DFT results

[r²SCAN] CsCuO2 in Cmcm: bulk modulus = 35 GPa
[HSE06+SOC] orthorhombic cobalt diantimonide, conduction electrons: Seebeck coefficient at 300 K (doping 1e+18 per cm³) = 0 μV/K, Seebeck coefficient at 300 K (doping 1e+19 per cm³) = 0 μV/K, Seebeck coefficient at 300 K (doping 1e+20 per cm³) = 0 μV/K, Seebeck coefficient at 300 K (doping 1e+21 per cm³) = -1 μV/K
[GGA-PBEsol] HgZn3S4 in R3m: lowest optical phonon at the zone centre (negative if imaginary) = 29.22 cm⁻¹, mean lattice thermal conductivity at 300 K = 3.231 W/(m K), lattice thermal conductivity across the c axis at 300 K = 4.225 W/(m K), mean lattice thermal conductivity at 300 K with a single isotope of each element = 3.372 W/(m K)
[r²SCAN] Sc4ZnGa3 in R-3m: states at the Fermi level = 0.45 per eV per atom